First-principles data

Compound, Space group, Theory, ε1 at 633 nm, Imaginary part of the relative permittivity at 633 nm
Zn₃Ca₅, P4/mmm, r²SCAN, -10, 5.3
Ti3PtN, I4/mcm, r²SCAN, 1.9, 18
Zr6ZnIn5, Cmmm, r²SCAN, 2.9, 16
NiFeMn₂, P4mm, r²SCAN, -9.6, 26
YBaSe₂, R-3m, r2SCAN+rVV10, 0.48, 0.85
Pd5AgGe, P4/mmm, r²SCAN, -5.8, 18
Al₃Cu₂IrZrHf₂, Amm2, r²SCAN, 2.8, 21
La₆P₅Te, C2/m, r2SCAN+rVV10, 9.4, 7.4